Computed values

| formula | space group | theory | result |
|---|---|---|---|
| GeAlGaO4 | Cc, No. 9 | MACE-MPA-0 (machine-learned potential) | volume of the unit cell 422.7 Å³; number of atoms in the cell 28 |
| 2H-tungsten(IV) sulfide | P63/mmc, No. 194 | r2SCAN+D3(BJ) | unit-cell volume 107.8 Å³; number of atoms in the cell 6 |
| (H3O)CoBr3 | P63, No. 173 | r2SCAN meta-GGA | unit-cell volume (Z = 2) 293.1 Å³ |
| V9Mn12InGa2 | I4/mmm, No. 139 | r2SCAN meta-GGA | unit cell volume 667.7 Å³; number of atoms in the cell 48 |
| Sr10V6O25 | P-6, No. 174 | r2SCAN meta-GGA | unit cell volume (41 atoms) 653.9 Å³ |
| Mo3WO6 | R3, No. 146 | r2SCAN meta-GGA | unit cell volume (hexagonal axes) 314.5 Å³; number of atoms in the cell 30 |
| CdHgTe2 | P-4m2, No. 115 | DFT (PBEsol) | conventional cell volume (4 atoms) 137.4 Å³ |
| HfPdAuIn | F-43m, No. 216 | r2SCAN meta-GGA | cell volume 292.6 Å³; number of atoms in the cell 16 |
| Sb2CoAlO6 | Pmm2, No. 25 | rev-vdW-DF2 | volume of the conventional unit cell (Z = 1) 122.8 Å³ |
| TaMn3Ni12 | P4/mmm, No. 123 | r2SCAN meta-GGA | cell volume (Z = 1) 182.6 Å³ |
| Pb4F4I3Br | I4mm | r2SCAN+rVV10 | unit cell volume (24 atoms) 609.1 Å³ |
| LaAu2Pb2 | I4/mmm, No. 139 | HSE06 hybrid DFT | unit cell volume 266.6 Å³; number of formula units Z 2 |
| BeCd2Zn2S5 | Imm2, No. 44 | DFT (PBEsol) | unit-cell volume (20 atoms) 402.2 Å³; volume per atom 20.11 Å³ |
| cubic sodium tetraselenoantimonate | I-43m, No. 217 | MACE-MPA-0 (machine-learned potential) | cell volume 437.3 Å³; number of formula units Z 2 |
| Cu3NbO4 | I-42m | r2SCAN meta-GGA | unit cell volume (Z = 2) 197.6 Å³ |
| NbS2H | R3m | HSE06+D3(BJ) | unit cell volume (hexagonal axes, Z = 3) 167.9 Å³ |